Computed values

Compound	Space group	Case	Method	Mean isomer shift against InSb [mm/s]
Pd9Sb3Y2	No. 15	Sb-121 Mossbauer data	r²SCAN	2.43
Ti12Sb3Te	Pmmm	121Sb Mössbauer spectrum	r²SCAN	2.99